Calculated properties

With r²SCAN with HSE06 band edges, we obtain for a vanadium-on-carbon substitution in 4H-silicon carbide (Wyck. 2a, frac. coords. 0 0 0.19) a number of singly occupied orbitals in the +2 charge state of 1, a number of singly occupied orbitals in the +1 charge state of 2 and a number of singly occupied orbitals in the 0 charge state of 3.

Calculations on a $\mathrm{P_{S}}$ center in InS (indium monosulfide) (R3m) (Wyck. 3a, frac. coords. 0 0 0.29) with r²SCAN+rVV10 with HSE06 band edges yield a number of singly occupied orbitals in the 0 charge state of 1 and a number of singly occupied orbitals in the -1 charge state of 0.00.

With r²SCAN with HSE06 band edges, we obtain for interstitial H in Hf3TiO8 (P-1) a number of singly occupied orbitals in the +1 charge state of 0.00, a number of singly occupied orbitals in the 0 charge state of 1 and a number of singly occupied orbitals in the -1 charge state of 0.00.

Calculations on a $\mathrm{V_{P}}$ center in chalcopyrite cadmium tin phosphide with r²SCAN+rVV10 with HSE06 band edges yield a number of singly occupied orbitals in the +1 charge state of 0.00, a number of singly occupied orbitals in the 0 charge state of 1 and a number of singly occupied orbitals in the -1 charge state of 0.00.

With r²SCAN+rVV10 with HSE06 band edges, we obtain for a $\mathrm{P_{C}}$ center in C$_{22}$H$_{14}$ (pentacene) (P2$_{1}$) (Wyck. 2a, frac. coords. 0.4 0.46 0.58) a number of singly occupied orbitals in the +1 charge state of 0.00, a number of singly occupied orbitals in the 0 charge state of 1 and a number of singly occupied orbitals in the -1 charge state of 0.00.

With r²SCAN with HSE06 band edges, we obtain for a $\mathrm{N_{O}}$ center in K$_{2}$Zr(BO$_{3}$)$_{2}$ (R$\bar{3}$m) a number of singly occupied orbitals in the 0 charge state of 1 and a number of singly occupied orbitals in the -1 charge state of 0.00.

With r²SCAN with HSE06 band edges, we obtain for a $\mathrm{In_{Cd}}$ center in Ba$_{2}$Cu$_{2}$Cd$_{2}$S$_{5}$ (C2/m) a number of singly occupied orbitals in the +1 charge state of 0.00, a number of singly occupied orbitals in the 0 charge state of 1 and a number of singly occupied orbitals in the -1 charge state of 0.00.

With r²SCAN with HSE06 band edges, we obtain for a $\mathrm{V_{K}}$ center in KScO$_{2}$ (R$\bar{3}$m) (remark: further charges may be stable) a number of singly occupied orbitals in the 0 charge state of 1 and a number of singly occupied orbitals in the -1 charge state of 0.00.

With r²SCAN+rVV10 with HSE06 band edges, we obtain for a $\mathrm{V_{Si}}$ center in stannite Cu$_{2}$HgSiTe$_{4}$ (I$\bar{4}$2m) a number of singly occupied orbitals in the -2 charge state of 2 and a number of singly occupied orbitals in the -3 charge state of 1.

Calculations on a $\mathrm{V_{O}}$ center in ordered Sn$_{0.5}$Ge$_{0.5}$O$_{2}$ (Cmmm) (site multiplicity 4, Wyckoff letter i, coordinates 0, 0.32, 0) with r²SCAN with HSE06 band edges yield a number of singly occupied orbitals in the +2 charge state of 0.00, a number of singly occupied orbitals in the +1 charge state of 1 and a number of singly occupied orbitals in the 0 charge state of 0.00.

With r²SCAN+rVV10 with HSE06 band edges, we obtain for a $\mathrm{Se_{Cd}}$ center in ordered CdTe$_{0.75}$Se$_{0.25}$ (P$\bar{4}$3m) a number of singly occupied orbitals in the +1 charge state of 1, a number of singly occupied orbitals in the 0 charge state of 0.00 and a number of singly occupied orbitals in the -2 charge state of 0.00.

Calculations on a $\mathrm{Li_{Mg}}$ center in SrMg$_{3}$SiN$_{4}$ (I4$_{1}$/a) (crystallographic site 16f, atomic coordinates (0.02, 0.41, 0.56)) with r²SCAN with HSE06 band edges (remark: further charges may be stable) yield a number of singly occupied orbitals in the 0 charge state of 1 and a number of singly occupied orbitals in the -1 charge state of 0.00.

Calculations on a $\mathrm{V_{Ca}}$ center in CaSn(BO$_{3}$)$_{2}$ (R$\bar{3}$) with r²SCAN with HSE06 band edges yield a number of singly occupied orbitals in the -1 charge state of 1 and a number of singly occupied orbitals in the -2 charge state of 0.00.

With r²SCAN with HSE06 band edges, we obtain for a $\mathrm{Ti_{Ta}}$ center in Bi$_{3}$TaO$_{7}$ (P$\bar{1}$) (Wyck. 1a, frac. coords. 0 0 0) a number of singly occupied orbitals in the -1 charge state of 0.00 and a number of singly occupied orbitals in the -2 charge state of 1.

Calculations on a $\mathrm{C_{O}}$ center in ZnO (zinc(II) oxide) (P6$_{3}$mc) (2b site (1/3, 2/3, 0.96)) with r²SCAN with HSE06 band edges yield a number of singly occupied orbitals in the +4 charge state of 0.00, a number of singly occupied orbitals in the +3 charge state of 1, a number of singly occupied orbitals in the +2 charge state of 0.00, a number of singly occupied orbitals in the +1 charge state of 3, a number of singly occupied orbitals in the 0 charge state of 2 and a number of singly occupied orbitals in the -1 charge state of 1.

With r²SCAN+rVV10 with HSE06 band edges, we obtain for a $\mathrm{F_{S}}$ center in ordered MoSe$_{0.5}$S$_{1.5}$ (P3m1) (Wyck. 1a, frac. coords. 0 0 0.37) (remark: further charges may be stable) a number of singly occupied orbitals in the +1 charge state of 0.00 and a number of singly occupied orbitals in the 0 charge state of 1.

With r²SCAN with HSE06 band edges, we obtain for a $\mathrm{B_{i}}$ center in tetragonal lithium metaborate (remark: further charges may be stable) a number of singly occupied orbitals in the +3 charge state of 0.00, a number of singly occupied orbitals in the +1 charge state of 0.00, a number of singly occupied orbitals in the -1 charge state of 0.00 and a number of singly occupied orbitals in the -3 charge state of 0.00.

Calculations on a $\mathrm{V_{Mo}}$ center in 3R-molybdenum ditelluride (R3m) with r²SCAN+rVV10 with HSE06 band edges (remark: further charges may be stable) yield a number of singly occupied orbitals in the +1 charge state of 3, a number of singly occupied orbitals in the 0 charge state of 2, a number of singly occupied orbitals in the -1 charge state of 1, a number of singly occupied orbitals in the -2 charge state of 2 and a number of singly occupied orbitals in the -3 charge state of 1.

With r²SCAN with HSE06 band edges, we obtain for a $\mathrm{Au_{i}}$ center in BaAu$_{2}$O$_{4}$ (I4$_{1}$/a) a number of singly occupied orbitals in the +1 charge state of 0.00 and a number of singly occupied orbitals in the 0 charge state of 1.

With r²SCAN with HSE06 band edges, we obtain for a $\mathrm{Al_{S}}$ center in CuAu-ordered copper aluminum sulfide a number of singly occupied orbitals in the +1 charge state of 0.00, a number of singly occupied orbitals in the 0 charge state of 1 and a number of singly occupied orbitals in the -1 charge state of 0.00.

Calculations on Zr on Sc's site in Rb2YScTe4 (P2/m) with r²SCAN+rVV10 with HSE06 band edges yield a number of singly occupied orbitals in the +1 charge state of 0.00, a number of singly occupied orbitals in the 0 charge state of 1 and a number of singly occupied orbitals in the -1 charge state of 2.

With r²SCAN with HSE06 band edges, we obtain for a $\mathrm{F_{O}}$ center in tetragonal double perovskite barium yttrium tantalate (8h site at (0.24, 0.29, 0)) (remark: further charges may be stable) a number of singly occupied orbitals in the +1 charge state of 0.00 and a number of singly occupied orbitals in the 0 charge state of 1.

With r²SCAN with HSE06 band edges, we obtain for a $\mathrm{As_{Si}}$ center in Si$_{2}$(CN$_{2}$)N$_{2}$ (Aea2) (remark: further charges may be stable) a number of singly occupied orbitals in the +1 charge state of 0.00, a number of singly occupied orbitals in the 0 charge state of 1 and a number of singly occupied orbitals in the -1 charge state of 0.00.

With r²SCAN+rVV10 with HSE06 band edges, we obtain for a $\mathrm{Li_{Mg}}$ center in AgMg$_{2}$AlTe$_{4}$ (I$\bar{4}$2m) (remark: further charges may be stable) a number of singly occupied orbitals in the 0 charge state of 1 and a number of singly occupied orbitals in the -1 charge state of 0.00.

Calculations on a $\mathrm{V_{Hf}}$ center in Hf$_{3}$N$_{4}$ (hafnium(IV) nitride) (C2/m) (Wyck. 2a, frac. coords. 0 0 0) with r²SCAN with HSE06 band edges yield a number of singly occupied orbitals in the +2 charge state of 0.00, a number of singly occupied orbitals in the +1 charge state of 1, a number of singly occupied orbitals in the 0 charge state of 0.00 and a number of singly occupied orbitals in the -4 charge state of 0.00.

With r²SCAN with HSE06 band edges, we obtain for a $\mathrm{Cr_{Cu}}$ center in Y$_{3}$CuGeSe$_{7}$ (P6$_{3}$) (remark: further charges may be stable) a number of singly occupied orbitals in the +2 charge state of 3 and a number of singly occupied orbitals in the +1 charge state of 4.

With r²SCAN with HSE06 band edges, we obtain for Si on Ti's site in CaTiSiO5 (C2/c) a number of singly occupied orbitals in the +3 charge state of 1, a number of singly occupied orbitals in the +2 charge state of 0.00, a number of singly occupied orbitals in the +1 charge state of 1 and a number of singly occupied orbitals in the 0 charge state of 0.00.

Calculations on a $\mathrm{S_{Ga}}$ center in α′-gallium sesquisulfide (Cc) (Wyck. 4a, frac. coords. 0 0.07 0) with r²SCAN with HSE06 band edges (remark: further charges may be stable) yield a number of singly occupied orbitals in the +2 charge state of 1, a number of singly occupied orbitals in the +1 charge state of 0.00, a number of singly occupied orbitals in the 0 charge state of 1, a number of singly occupied orbitals in the -1 charge state of 0.00 and a number of singly occupied orbitals in the -3 charge state of 0.00.

Calculations on a $\mathrm{V_{B}}$ center in Sr$_{3}$(BO$_{3}$)P (P6$_{3}$/mmc) with r²SCAN with HSE06 band edges (remark: further charges may be stable) yield a number of singly occupied orbitals in the +1 charge state of 0.00, a number of singly occupied orbitals in the -1 charge state of 2, a number of singly occupied orbitals in the -2 charge state of 1 and a number of singly occupied orbitals in the -3 charge state of 0.00.